First-principles data

formula	symmetry	theory	distance from gallium to the closest atom in its first coordination shell [Å]	longest Ga–neighbour distance in the first coordination sphere [Å]
monoclinic Ga$_2$PdF$_8$	C2/m	r²SCAN+rVV10	1.774	2.002